La2Te4O11 (space group C2/c), at 300 K; DFT-r2SCAN; a-axis lattice thermal conductivity of a single 100 nm grain: 1.7 W m-1 K-1; grain-interior phonon thermal conductivity parallel to b at 100 nm grain size: 1.2 W m-1 K-1; lattice thermal conductivity κ_L of an individual 100 nm crystallite along the c axis: 1.2 W m-1 K-1
shirokshinite (K0.5Na0.5MgSi2O5F), 300 K; DFT-r2SCAN; a-axis lattice thermal conductivity of a single 100 nm grain: 9.8 W m-1 K-1; grain-interior phonon thermal conductivity parallel to b at 100 nm grain size: 9.8 W m-1 K-1; lattice thermal conductivity κ_L of an individual 100 nm crystallite along the c axis: 1.0 W m-1 K-1
ZnIn2GeN4 (space group I-42m), at 300 K; DFT-r2SCAN; a-axis lattice thermal conductivity of a single 100 nm grain: 15 W m-1 K-1; grain-interior phonon thermal conductivity parallel to b at 100 nm grain size: 15 W m-1 K-1; lattice thermal conductivity κ_L of an individual 100 nm crystallite along the c axis: 12 W m-1 K-1
barium rhodium tantalum oxide Ba2RhTaO6 (space group No. 194), 300 K; DFT-r2SCAN; a-axis lattice thermal conductivity of a single 100 nm grain: 3.6 W m-1 K-1; grain-interior phonon thermal conductivity parallel to b at 100 nm grain size: 3.6 W m-1 K-1; lattice thermal conductivity κ_L of an individual 100 nm crystallite along the c axis: 3.1 W m-1 K-1
zinc chromium nitride ZnCrN2 (space group No. 33), 300 K; DFT-r2SCAN; a-axis lattice thermal conductivity of a single 100 nm grain: 11 W m-1 K-1; grain-interior phonon thermal conductivity parallel to b at 100 nm grain size: 10 W m-1 K-1; lattice thermal conductivity κ_L of an individual 100 nm crystallite along the c axis: 11 W m-1 K-1
chalcopyrite NaPN2 (space group No. 122), 300 K; DFT-r2SCAN; a-axis lattice thermal conductivity of a single 100 nm grain: 11 W m-1 K-1; grain-interior phonon thermal conductivity parallel to b at 100 nm grain size: 11 W m-1 K-1; lattice thermal conductivity κ_L of an individual 100 nm crystallite along the c axis: 8.3 W m-1 K-1
calcium tin fluoride CaSnF6 (space group No. 148), 300 K; DFT-r2SCAN; a-axis lattice thermal conductivity of a single 100 nm grain: 1.2 W m-1 K-1; grain-interior phonon thermal conductivity parallel to b at 100 nm grain size: 1.2 W m-1 K-1; lattice thermal conductivity κ_L of an individual 100 nm crystallite along the c axis: 1.4 W m-1 K-1
silver manganese gallium selenide Ag2MnGaSe4 (space group No. 82), 300 K; r2SCAN+rVV10 (remark: metallic, and in good metals electrons carry most of the heat; the lattice part leaves out scattering by electrons, so may be too high); a-axis lattice thermal conductivity of a single 100 nm grain: 0.79 W m-1 K-1; grain-interior phonon thermal conductivity parallel to b at 100 nm grain size: 0.79 W m-1 K-1; lattice thermal conductivity κ_L of an individual 100 nm crystallite along the c axis: 0.74 W m-1 K-1
BiFeB2O6 (space group No. 148), 300 K; r2SCAN+U; a-axis lattice thermal conductivity of a single 100 nm grain: 3.8 W m-1 K-1; grain-interior phonon thermal conductivity parallel to b at 100 nm grain size: 3.8 W m-1 K-1; lattice thermal conductivity κ_L of an individual 100 nm crystallite along the c axis: 3.0 W m-1 K-1